crystal, symmetry, theory, largest longitudinal e [C/m²], largest longitudinal d [pC/N], largest shear d [pC/N], size of hydrostatic d [pC/N], largest longitudinal g [mV m/N], largest thickness coupling k2 [%]
Zn4MnTe5, Cm, r2SCAN+rVV10 and PBEsol+U, 0.05, 0.8, 1.8, 0.1, 8.5, 0.0